Simulation summary

| Crystal | Space group | Case | Method | Remark | Result |
|---|---|---|---|---|---|
| amorphous GeO2 | - | B dopant on a Ge site, averaged over sites | hybrid DFT (HSE06) | this method missed its lab check; a learned potential made the glass | 0 → -1 charge transition level above the valence band top, atoms fixed in the relaxed structure of charge state 0 4.22 eV; vertical charge transition level below the CBM, charge 0 to -1 1.02 eV; -1 → 0 charge transition level above the valence band top, atoms fixed in the relaxed structure of charge state -1 0.72 eV; vertical charge transition level below the CBM, charge -1 to 0 4.51 eV |
| PdCrO4 | C2/c | - | DFT (r2SCAN) | - | electron effective mass m_e* at 7° to [101] 3.6 m_0; electron effective mass m_e* at 7° to [10−1] 4.3 m_0; electron effective mass along [010] 6.0 m_0 |
| Fe4Ni5Pt3 | P-1 | - | DFT (r2SCAN) | - | density of states at the Fermi energy 0.73 per eV per atom |
| NaPu3Br8 | R-3m | - | r²SCAN+rVV10 | - | size of the spin moment per plutonium atom with spin-orbit interaction included 5.14 μB; total spin moment M_spin with spin–orbit coupling (SOC) 16.58 μB per formula unit |